Compound  Symmetry  System  Functional  Remark  Result
Cs₂NaVI₆  #164  -  r2SCAN+SOC  -  electronic DOS in a window of about ±0.2 eV centered on the Fermi energy 0.561 states/eV per atom; largest local magnetic moment (spin contribution) 2.068 μ_B; maximum absolute local orbital moment 0.130 μ_B
TaNb6Mo2  C2/m  (100) surface, 14.6 Å film  HSE06 hybrid DFT  -  electronic DOS in a window of about ±0.2 eV centered on the Fermi energy 0.843 states/eV per atom
BaIrGeO₆  #149  -  DFT-LDA  -  electronic DOS in a window of about ±0.2 eV centered on the Fermi energy 0.889 states/eV per atom; largest local magnetic moment (spin contribution) 0.002 μ_B
AlGaB₄  #71  -  DFT (PBEsol)  -  electronic DOS in a window of about ±0.2 eV centered on the Fermi energy 0.135 states/eV per atom
AlNb₂Mo  #123  -  HSE06 hybrid DFT  -  electronic DOS in a window of about ±0.2 eV centered on the Fermi energy 0.489 states/eV per atom; average v_F 4.535 10⁵ m/s
MnCoNi4  Pmm2  -  r2SCAN meta-GGA  -  electronic DOS in a window of about ±0.2 eV centered on the Fermi energy 0.808 states/eV per atom; degree of spin polarisation around E_F -62.34 %; largest local magnetic moment (spin contribution) 3.651 μ_B
Ti₆Al₂As  #189  -  r2SCAN meta-GGA  -  electronic DOS in a window of about ±0.2 eV centered on the Fermi energy 0.734 states/eV per atom
HfPdAgCd  F-43m  -  r2SCAN meta-GGA  -  electronic DOS in a window of about ±0.2 eV centered on the Fermi energy 0.594 states/eV per atom; average v_F 5.006 10⁵ m/s
TaSi₂C₃  #156  -  TM  -  electronic DOS in a window of about ±0.2 eV centered on the Fermi energy 0.393 states/eV per atom
Cd₄SnS₅  #139  using the Pb₄SnS₅ cell parameters  HSE06 hybrid DFT  -  electronic DOS in a window of about ±0.2 eV centered on the Fermi energy 0.048 states/eV per atom
YAg₅  #12  -  r2SCAN meta-GGA  -  electronic DOS in a window of about ±0.2 eV centered on the Fermi energy 0.429 states/eV per atom; Voigt–Reuss–Hill shear modulus 18.48 GPa; Hill Young's modulus E_H 51.51 GPa; Hill-averaged Poisson ratio 0.393; v_L (polycrystal) 3.417 km/s; v_t (polycrystal) 1.433 km/s
SrAg₂PbS₄  #121  -  HSE06 hybrid DFT  -  electronic DOS in a window of about ±0.2 eV centered on the Fermi energy 0.486 states/eV per atom
Sc2Ni6B  Fm-3m  +0.8% uniaxial strain along [110]  rMS-RPBEl  -  electronic DOS in a window of about ±0.2 eV centered on the Fermi energy 0.665 states/eV per atom
cobalt monosilicide (CoSi)  #62  (100) surface, film thickness 5.3 Å  r2SCAN+rVV10  -  electronic DOS in a window of about ±0.2 eV centered on the Fermi energy 0.460 states/eV per atom; degree of spin polarisation around E_F -30.95 %; largest local magnetic moment (spin contribution) 1.288 μ_B
Pd₅SnTe₂  #139  +1% equibiaxial strain in (001)  rev-vdW-DF2  -  electronic DOS in a window of about ±0.2 eV centered on the Fermi energy 0.414 states/eV per atom; energy difference ΔE with respect to the unstrained lattice 1.557 meV/atom; direction-averaged in-plane stress σ_ip (positive for tension) 1.140 GPa
V₄Ni  #12  -1.5% equibiaxial strain in (001)  MS-B86bl  -  electronic DOS in a window of about ±0.2 eV centered on the Fermi energy 1.160 states/eV per atom
TiTaW  #156  (112̄0) surface, film thickness 9.0 Å  r2SCAN meta-GGA  -  electronic DOS in a window of about ±0.2 eV centered on the Fermi energy 1.061 states/eV per atom
NiPTe  #156  -  BEEF-vdW  -  electronic DOS in a window of about ±0.2 eV centered on the Fermi energy 0.440 states/eV per atom; average v_F 6.645 10⁵ m/s
PuRh2Si2  I4/mmm  +1% biaxial strain in the (100) plane  PBEsol+SOC  not the ground state  electronic DOS in a window of about ±0.2 eV centered on the Fermi energy 1.510 states/eV per atom; largest local magnetic moment (spin contribution) 4.555 μ_B; maximum absolute local orbital moment 2.590 μ_B
Co₄Al₃Ge  #47  -1% [001] uniaxial strain  TASK  -  electronic DOS in a window of about ±0.2 eV centered on the Fermi energy 0.378 states/eV per atom; degree of spin polarisation around E_F 60.46 %; largest local magnetic moment (spin contribution) 0.513 μ_B
Nb₃Co  #123  -  DFT (PBEsol)  -  electronic DOS in a window of about ±0.2 eV centered on the Fermi energy 0.850 states/eV per atom; average v_F 3.927 10⁵ m/s; degree of spin polarisation around E_F 13.85 %; largest local magnetic moment (spin contribution) 0.955 μ_B
CsCl-type NiMn  -  -0.5% equibiaxial strain in (001)  PBEsol+SOC  -  electronic DOS in a window of about ±0.2 eV centered on the Fermi energy 0.762 states/eV per atom; largest local magnetic moment (spin contribution) 3.417 μ_B; maximum absolute local orbital moment 0.048 μ_B
CdSnBi₂  #225  under 1.5 GPa  r2SCAN+SOC  -  electronic DOS in a window of about ±0.2 eV centered on the Fermi energy 0.620 states/eV per atom; average v_F 7.184 10⁵ m/s
Fe2Ga2S5  P63/mmc  sheet, 2 layers  r2SCAN+rVV10  not the ground state; doubtful: the cells may differ in a second way, such as a distortion that only some of them made, so their differences needn't come from the stated change  electronic DOS in a window of about ±0.2 eV centered on the Fermi energy 0.338 states/eV per atom
vanadium ditelluride (VTe₂)  #186  -  r2SCAN+D3(BJ)  -  electronic DOS in a window of about ±0.2 eV centered on the Fermi energy 0.672 states/eV per atom; degree of spin polarisation around E_F 74.75 %; largest local magnetic moment (spin contribution) 1.646 μ_B
Y₄InZn  #123  -  DFT (PBEsol)  -  electronic DOS in a window of about ±0.2 eV centered on the Fermi energy 1.175 states/eV per atom; Voigt–Reuss–Hill shear modulus 30.28 GPa; Hill Young's modulus E_H 76.45 GPa; C11 84.79 GPa; C12 26.50 GPa; C13 46.92 GPa
NbSn₂Se₆  #12  -  optB88-vdW  -  electronic DOS in a window of about ±0.2 eV centered on the Fermi energy 0.252 states/eV per atom
Hf₃Sn  #194  -  PBEsol+SOC  -  electronic DOS in a window of about ±0.2 eV centered on the Fermi energy 0.780 states/eV per atom
V₃TiC₄  #65  -  optB86b-vdW  -  electronic DOS in a window of about ±0.2 eV centered on the Fermi energy 0.524 states/eV per atom
Zr₅S₄  #87  +1.5% equibiaxial strain in (001)  WC  -  electronic DOS in a window of about ±0.2 eV centered on the Fermi energy 0.746 states/eV per atom
NiCo₂SiGe  #187  -  r2SCAN meta-GGA  -  electronic DOS in a window of about ±0.2 eV centered on the Fermi energy 0.865 states/eV per atom; ħω_p (directional average) 4.133 eV; basal-plane Drude plasma energy ħω_p 4.510 eV; intraband plasma frequency ω_p (E ∥ c) 3.251 eV; (ρλ)_avg over directions 10.97 10⁻¹⁶ Ω m²; in-plane ρ_0 × λ (⊥ c) 9.602 10⁻¹⁶ Ω m²
TaIr₂Co  #38  -  DFT (PBEsol)  -  electronic DOS in a window of about ±0.2 eV centered on the Fermi energy 0.571 states/eV per atom; Voigt–Reuss–Hill shear modulus 174.9 GPa; Hill Young's modulus E_H 445.0 GPa; Hill-averaged Poisson ratio 0.272; v_L (polycrystal) 5.452 km/s; v_t (polycrystal) 3.050 km/s